We ran r²SCAN and HSE06 on nickel(II) hexacyanoplatinate(IV) (space group Fm3̄m) and found that its highest polar longitudinal frequency is 2295 cm-1.
We ran r²SCAN on TiSmO₃Cl (space group C2/m) and found that its highest polar longitudinal frequency is 807 cm-1.
We ran r²SCAN on Ru2SbAs3 (space group Pm) and found that its highest polar longitudinal frequency is 318 cm-1.
When VCaP₂O₇ (space group P1̄) is calculated with r²SCAN+U and HSE06, the highest polar longitudinal frequency is 1240 cm-1.
We ran r²SCAN on SbO₂F (space group C2/c) and found that its highest polar longitudinal frequency is 905 cm-1.
When Mo₂MgO₄ (space group Fd3̄m) is calculated with PBEsol+U, the highest polar longitudinal frequency is 653 cm-1.
When Bi₂LuO₄I (space group P4/mmm) is calculated with r²SCAN, the highest polar longitudinal frequency is 529 cm-1.
We ran r²SCAN and r²SCAN+rVV10 on wurtzite aluminium antimonide and found that its highest polar longitudinal frequency is 337 cm-1. When AlSb (zincblende, F-43m) is measured, the zone-centre LO phonon is 338 cm⁻¹ (single crystal, 300 K, Raman scattering).
When vaterite-type YBO3 (space group C2/c) is calculated with r²SCAN, the highest polar longitudinal frequency is 1199 cm-1.
When Mo₂Si₄O₂₃P₄ (space group P1̄) is calculated with r²SCAN+U and HSE06, the highest polar longitudinal frequency is 1289 cm-1.
We ran r²SCAN on PbP₇ (space group P2₁/c) and found that its highest polar longitudinal frequency is 488 cm-1.
We ran r²SCAN on Ta2Pt3Se8 (space group Pbam) and found that its highest polar longitudinal frequency is 262 cm-1.
When K2CuVS4 (space group Fddd) is calculated with r²SCAN and r²SCAN+rVV10, the highest polar longitudinal frequency is 503 cm-1.
We ran r²SCAN and r²SCAN+rVV10 on ZnCd₂Te₂Se (space group Cmc2₁) and found that its highest polar longitudinal frequency is 223 cm-1.
When MgCa₃O₄ (space group Cmmm) is calculated with r²SCAN, the highest polar longitudinal frequency is 608 cm-1.
We ran r²SCAN on lead(II) selenite (space group P2₁/m) and found that its highest polar longitudinal frequency is 814 cm-1.
We ran r²SCAN on MgCa₂BaSi₂O₈ (space group P3̄) and found that its highest polar longitudinal frequency is 1078 cm-1.
We ran r²SCAN on PdRb₂C₂ (space group P3̄m1) and found that its highest polar longitudinal frequency is 510 cm-1.
When stannite-type GaZn₂CuSe₄ is calculated with r²SCAN, the highest polar longitudinal frequency is 260 cm-1.
We ran r²SCAN on cadmium metavanadate (space group C2/m) and found that its highest polar longitudinal frequency is 1038 cm-1.
We ran r²SCAN on Ag₂SrO₂ (space group I4₁/amd) and found that its highest polar longitudinal frequency is 596 cm-1.
We ran r²SCAN and r²SCAN+rVV10 on YRbS₂ (space group R3̄m) and found that its highest polar longitudinal frequency is 318 cm-1.
We ran r²SCAN+rVV10 and HSE06 on SnAuF₆ (space group P1̄) and found that its highest polar longitudinal frequency is 661 cm-1.
When C₈H₂₂Al₂F₂N₂O₈P₂ (space group P1̄) is calculated with r²SCAN and r²SCAN+rVV10, the highest polar longitudinal frequency is 3147 cm-1.